With DFT (r2SCAN), we obtain for Zr4VGa3 intermetallic [I4/mcm] a logarithmic volume derivative of the magnetic moment of 1.83 and a bulk modulus of elasticity of 112 GPa.